DFT results

## TiRh [Cmmm]
r²SCAN results
optical reflectivity R at 450 nm: 49 %
optical reflectivity R at 550 nm: 50 %
optical reflectivity R at 633 nm: 57 %
optical reflectivity R at 650 nm: 57 %

## tetragonal Ta6MnFe [I4/mmm]
r²SCAN results
plasma frequency ω_p: 4.56 eV
RMS Fermi velocity: 4.95 ×10⁵ m/s
ρλ: 12.7 ×10⁻¹⁶ Ω m²
smallest principal plasma frequency: 3.13 eV
largest principal plasma frequency: 5.13 eV
ρ × λ (best axis): 10.2 ×10⁻¹⁶ Ω m²

## CaZnOSe [P63mc]
DD-PBE0+SOC results
theoretical E_g^dir: 3.386 eV

## cubic Rh12GaB6 [Im-3]
r²SCAN results
spontaneous magnetization: 0.12 T
spin polarization ratio at the Fermi level: 2 %

## β-Al1.5In0.25Ga0.25O3/β-(Al0.625Ga0.375)2O3 heterojunction on β-Al1.5In0.25Ga0.25O3(001)
a dielectric-dependent hybrid + SOC results
CBO (β-(Al0.625Ga0.375)2O3 − β-Al1.5In0.25Ga0.25O3): 0.278 eV
theoretical E_g(β-Al1.5In0.25Ga0.25O3): 6.341 eV
theoretical E_g(β-(Al0.625Ga0.375)2O3): 6.568 eV

## orthorhombic In2AlN3 [Cmc21], In self-interstitial, in equilibrium with the phases into which the crystal would decompose
r2SCAN with HSE06 band edges results
remark: further charges may be stable
formation energy in the +1 charge state with the Fermi level at the valence band maximum: 4.57 eV

## Ba3Hf2O7 [I4/mmm], at 300 K
r²SCAN results
median mean free path (MFP) of heat-conducting phonons: 17 nm
median v_g (heat carriers): 2.7 km s⁻¹
κ-weighted median phonon relaxation time: 7.5 ps

## Y2MgAg4Al3 [P-4m2]
r²SCAN results
optical absorption per unit volume of a small spherical particle in water between 400 and 700 nm: 29 μm²/μm³
optical absorption per unit volume of a small spherical particle in water between 700 and 1350 nm: 4.1 μm²/μm³

## Co3PtN [Pm-3m], +2% biaxial strain in the (001) plane, other dimensions held
r²SCAN results
lowest Γ-point phonon frequency excluding acoustic modes (imaginary reported as negative): 120.9 cm^-1

## monoclinic CrRh3Ir6 [P21/m]
r²SCAN results
d_NN(Cr–Ir): 2.64 Å
distance between nearest iridium atoms: 2.64 Å
d_NN(Rh–Ir): 2.68 Å

## Ca6Al2N [I4/mmm]
r²SCAN results
log-log slope of magnetic moment versus volume: 0.86
B: 35.2 GPa

## SrAcPt2 [Amm2]
r²SCAN results
Bader volume averaged over Sr sites: 18.7 Å3
Bader volume averaged over Ac sites: 25.9 Å3
Bader volume averaged over Pt sites: 31.6 Å3

## hexagonal MnPtGa(10-10) slab [P63/mmc], terminated by a half-occupied layer of Mn over PtGa
r²SCAN results
tensile surface stress τ averaged over in-plane directions: 1.5 N/m

## RbLi2Bi [Fm-3m]
GGA-PBEsol results
C44: 3.78 GPa
Hill-averaged Poisson ratio: 0.330
aggregate compressional wave velocity V_P: 2.607 km s⁻¹
v_t (polycrystal): 1.315 km s⁻¹
elastic-constant Debye temperature T_D: 148.3 K

## cubic TaNbFe2 [Fm-3m]
r²SCAN results
CIELAB lightness L*: 78
CIELAB red-green coordinate a*: 1
b*: -1
chroma in the CIE L*a*b* colour space: 1

## monoclinic AgGaOS [P21/c]
HSE06 results
theoretical E_gap: 1.92 eV